Simulation summary

## ScCu4In [F-43m, No. 216]
PET-OMAD-S (machine-learned potential) results
minimum optical phonon frequency ω_min at the Γ point (imaginary modes negative): 93.50 cm-1
mean coefficient of linear thermal expansion at T = 300 K: 14.92 ×10⁻⁶ K⁻¹
mean Gruneisen parameter ⟨γ⟩ (300 K): 1.886
heat capacity at constant pressure (300 K): 145.80 J/(mol K)
entropy at 298.15 K: 208.56 J/(mol K)

## SnPtSe4 [Imma]
PET-OMAD-S (machine-learned potential) results
minimum optical phonon frequency ω_min at the Γ point (imaginary modes negative): 47.77 cm-1
mean coefficient of linear thermal expansion at T = 300 K: 3.904 ×10⁻⁶ K⁻¹
mean Gruneisen parameter ⟨γ⟩ (300 K): 0.256
heat capacity at constant pressure (300 K): 142.92 J/(mol K)
entropy at 298.15 K: 221.70 J/(mol K)

## ZrHfN2 [Pmmn, No. 59]
PBEsol results
minimum optical phonon frequency ω_min at the Γ point (imaginary modes negative): 121.5 cm-1
mean coefficient of linear thermal expansion at T = 300 K: 6.068 ×10⁻⁶ K⁻¹
mean Gruneisen parameter ⟨γ⟩ (300 K): 1.790
heat capacity at constant pressure (300 K): 79.92 J/(mol K)
entropy at 298.15 K: 81.80 J/(mol K)

## Sc2TiB6 [P6/mmm]
PET-OMAD-S (machine-learned potential) results
minimum optical phonon frequency ω_min at the Γ point (imaginary modes negative): 295.3 cm-1
mean coefficient of linear thermal expansion at T = 300 K: 5.478 ×10⁻⁶ K⁻¹
mean Gruneisen parameter ⟨γ⟩ (300 K): 1.162
heat capacity at constant pressure (300 K): 142.29 J/(mol K)
entropy at 298.15 K: 95.22 J/(mol K)

## MgHg3Te4 [P-43m, No. 215]
r2SCAN results
minimum optical phonon frequency ω_min at the Γ point (imaginary modes negative): 14.92 cm-1
mean coefficient of linear thermal expansion at T = 300 K: 6.220 ×10⁻⁶ K⁻¹
mean Gruneisen parameter ⟨γ⟩ (300 K): 0.640
heat capacity at constant pressure (300 K): 194.80 J/(mol K)
entropy at 298.15 K: 401.12 J/(mol K)

## Ti3TaN [Pm-3m]
PBEsol results
minimum optical phonon frequency ω_min at the Γ point (imaginary modes negative): 185.4 cm-1
mean coefficient of linear thermal expansion at T = 300 K: 5.625 ×10⁻⁶ K⁻¹
mean Gruneisen parameter ⟨γ⟩ (300 K): 1.287
heat capacity at constant pressure (300 K): 107.35 J/(mol K)
entropy at 298.15 K: 123.70 J/(mol K)

## Ge3SiO8 [C2/m]
PBEsol results
minimum optical phonon frequency ω_min at the Γ point (imaginary modes negative): 167.8 cm-1
mean coefficient of linear thermal expansion at T = 300 K: 5.185 ×10⁻⁶ K⁻¹
mean Gruneisen parameter ⟨γ⟩ (300 K): 1.215
heat capacity at constant pressure (300 K): 199.8 J/(mol K)
entropy at 298.15 K: 149.8 J/(mol K)

## L21 VFe2Ga
PBEsol results
minimum optical phonon frequency ω_min at the Γ point (imaginary modes negative): 217.2 cm-1
mean coefficient of linear thermal expansion at T = 300 K: 8.151 ×10⁻⁶ K⁻¹
mean Gruneisen parameter ⟨γ⟩ (300 K): 1.828
heat capacity at constant pressure (300 K): 91.08 J/(mol K)
entropy at 298.15 K: 96.76 J/(mol K)